DFT results

GaGdO₃(100) surface in Pnma, terminated by 2 O, with Gd beneath, from the bulk band edges by r²SCAN -> CBM depth below vacuum 2.3 eV
In₄Bi₂S₉(001) surface in P2₁/m, Bi-terminated, with S (out of InS₂), S, InS (out of InS₂) and In beneath, from the bulk band edges by HSE -> CBM depth below vacuum 2.2 eV